{"formula": "C12H8Cl2CoN4S2", "sg": "P-1", "case": "(001) surface, ending in Cl over Cl, H and C, from the bulk band edges", "xc": "r²SCAN+rVV10", "surface electron affinity [eV]": 3.44}